Formula  Symmetry  Functional  Result
C14H12ClNO3S  P-1  r²SCAN+rVV10  ΔE_hull 258 meV atom⁻¹; cohesive energy 5.00 eV atom⁻¹; ρ 1.58 g/cm^3
Zr3Ni3Bi4  I-43d  r2SCAN  ΔE_hull 65 meV atom⁻¹; cohesive energy 4.39 eV atom⁻¹; ρ 10.58 g/cm^3; ΔHf (incl. SOC) -0.328 eV atom⁻¹
PuHBr4  P-1  r²SCAN+rVV10  ΔE_hull 57 meV atom⁻¹; cohesive energy 3.32 eV atom⁻¹; ρ 5.13 g/cm^3; ΔHf (incl. SOC) -1.303 eV atom⁻¹
CaV2O5  Pmmn  r²SCAN+U  ΔE_hull 0.0 meV atom⁻¹; ρ 3.69 g/cm^3
Mg2SnSiP4  I-4  r2SCAN  ΔE_hull 4 meV atom⁻¹; cohesive energy 3.58 eV atom⁻¹; ρ 2.89 g/cm^3; ΔHf (incl. SOC) -0.465 eV atom⁻¹
C15H10N2OS  P-1  r²SCAN+rVV10  ΔE_hull 271 meV atom⁻¹; cohesive energy 5.31 eV atom⁻¹; ρ 1.50 g/cm^3
C10H9AgF3N3O3S  P-1  r²SCAN+rVV10  ΔE_hull 324 meV atom⁻¹; cohesive energy 4.73 eV atom⁻¹; ρ 2.13 g/cm^3
CsSr2NpO5  Immm  r2SCAN  ΔE_hull 11 meV atom⁻¹; cohesive energy 5.53 eV atom⁻¹; ρ 6.29 g/cm^3; ΔHf (incl. SOC) -3.005 eV atom⁻¹
Fr2RbAsI6  Fm-3m  r²SCAN+rVV10  ΔE_hull 80 meV atom⁻¹; ρ 4.73 g/cm^3; ΔHf (incl. SOC) -1.072 eV atom⁻¹
Ba2SnTe4  P2_1/c  r²SCAN+rVV10  ΔE_hull 16 meV atom⁻¹; cohesive energy 3.86 eV atom⁻¹; ρ 5.49 g/cm^3; ΔHf (incl. SOC) -1.295 eV atom⁻¹
FeCrO2Cl2  Pmm2  r²SCAN+U+rVV10  ΔE_hull 28 meV atom⁻¹; ρ 3.62 g/cm^3
Zn3PI2Br  Pm  r²SCAN+rVV10  ΔE_hull 10 meV atom⁻¹; cohesive energy 2.45 eV atom⁻¹; ρ 4.78 g/cm^3; ΔHf (incl. SOC) -0.591 eV atom⁻¹
C6H8N10S2Zn  P-1  r²SCAN+rVV10  ΔE_hull 295 meV atom⁻¹; cohesive energy 4.42 eV atom⁻¹; ρ 1.88 g/cm^3
NaTlCdCl4  P2_1/m  r²SCAN+rVV10  ΔE_hull 103 meV atom⁻¹; cohesive energy 2.93 eV atom⁻¹; ρ 4.12 g/cm^3; ΔHf (incl. SOC) -1.469 eV atom⁻¹
LiCu3TiSe4  P-43m  r2SCAN  ΔE_hull 0.0 meV atom⁻¹; cohesive energy 3.94 eV atom⁻¹; ρ 5.01 g/cm^3
Cs3NaCr2O8  P-3m1  r2SCAN  ΔE_hull 4 meV atom⁻¹; cohesive energy 4.48 eV atom⁻¹; ρ 4.06 g/cm^3